Simulation summary

According to r2SCAN, BiAgTi₄ (Cmmm, orthorhombic) has a net moment per formula unit of 0.00 μB.
At the r²SCAN+rVV10 level, ZnSr₃Ba₄ (P4/mmm, tetragonal) shows a net magnetic moment of 0.36 μB per formula unit.
According to r2SCAN, In₄Rh₂Zr₅ (Pbam, orthorhombic) has a magnetic moment of 0.00 μB per formula unit.
According to r2SCAN, CoHg₂MgO₄ (Cm, monoclinic) has a total spin moment of 0.00 μB per formula unit.